First-principles data

Crystal & Space group & Method & Result \\
\hline
Rb2Au2ZrSe4 & C222 & HSE06 & computed least direct gap 1.93 eV; computed band gap with spin-orbit coupling 1.75 eV; computed least direct gap with spin-orbit coupling 1.88 eV \\
Zn3Au2IrZr3 & No. 189 & PBEsol & formation energy -0.5 eV/atom \\